Calculated properties

Cs$_4$BeBi$_2$ in R$\bar{3}$m
functional: r2SCAN+SOC
volume of the conventional unit cell (hexagonal axes, Z = 3): 1115 Å³
volume per atom: 53.09 Å³

Zr$_4$Ta$_4$Ag$_3$Au in I4mm
functional: EAM (force field)
remark: doubtful: it relaxed to a cell whose proportions differ from the given one's by over 8%
volume of the conventional unit cell (Z = 2): 470.2 Å³